Calculated properties

| Compound | Space group | Functional | Result |
|---|---|---|---|
| Ta6InGa | Pm-3 | DFT (r2SCAN) | volume of the conventional unit cell 143.3 Å³; number of atoms in the cell 8 |
| Bi2Ag3AsSe6 | P-3m1, trigonal | DFT-PBE | cell volume V 288.9 Å³; number of formula units Z 1; volume per atom 24.07 Å³ |
| CuGa2 | P-3m1, trigonal | DFT-PBE | cell volume 46.99 Å³; number of formula units Z 1 |
| Ga3AlP3As | Pm | DFT (r2SCAN) | unit cell volume 167.3 Å³; number of formula units Z 1; volume per atom 20.91 Å³ |
| Ti2BiO2 | I4/mmm, tetragonal | DFT (r2SCAN) | unit-cell volume (Z = 2) 147.8 Å³ |
| CaSrO2 | P-4m2, tetragonal | AM05 | cell volume V 77.93 Å³; number of formula units Z 1 |
| AlTa8 | C2/m, monoclinic | PET-MAD-S 1.6 (machine-learned potential) | unit cell volume 320.4 Å³; number of atoms in the cell 18; volume per atom 17.80 Å³ |
| CrAgCs2S4 | I-4, tetragonal | DFT-PBE | volume of the conventional unit cell (16 atoms) 490.7 Å³ |
| Ag2ZrSr | P4/mmm, tetragonal | DFT (r2SCAN) | unit cell volume (Z = 1) 96.69 Å³; volume per atom 24.17 Å³ |
| SnSSe | P3m1, trigonal | PBE+D3(BJ) | unit-cell volume 274.4 Å³; number of atoms in the cell 12; volume per atom 22.87 Å³ |
| FeK2GeTe4 | I-42m, tetragonal | DFT-PBEsol | unit cell volume 496.3 Å³; number of atoms in the cell 16 |
| Ir3Ru | Pm-3m, cubic | DFT (r2SCAN) | volume of the unit cell 56.06 Å³; number of formula units Z 1; volume per atom 14.02 Å³ |
| Al4Co | I4/mmm, tetragonal | MS1 | conventional cell volume 144.0 Å³; number of formula units Z 2 |
| cubic CdTe | - | PET-OMat-S+D3(BJ) (machine-learned potential) | unit cell volume (Z = 4) 277.9 Å³ |
| Zr2LuNaO6 | Fm-3m, cubic | DFT-PBE | volume of the unit cell 556.9 Å³; number of formula units Z 4 |
| Hg2CdSTe2 | Cmc21, orthorhombic | DFT-PBEsol | volume of the conventional unit cell (24 atoms) 742.6 Å³ |